First-principles data

[r²SCAN] Hf3Zr3TcSb2 in P-62m: net spin moment = 0.0 Bohr magnetons per atom
[r²SCAN] SrCa2MgSn2 in Pmm2: net spin moment = 0.0 Bohr magnetons per atom
[r²SCAN+rVV10] YAcCF2 in P3m1: net spin moment = 0.0 Bohr magnetons per atom
[r²SCAN] Rb3Na2H5 in Immm: net spin moment = 0.0 Bohr magnetons per atom
[r²SCAN+rVV10] NaNbO2 in P-6m2: net spin moment = 0.0 Bohr magnetons per atom
[r²SCAN] Ba2AlAsO6 in Fm-3m: net spin moment = 0.0 Bohr magnetons per atom
[r²SCAN] CsMnAu4 in P-6m2: net spin moment = 0.7 Bohr magnetons per atom
[r²SCAN+U] Be2Fe(PO4)2 in P-3 (remark: the magnetic order is undecided): net spin moment = 0.3 Bohr magnetons per atom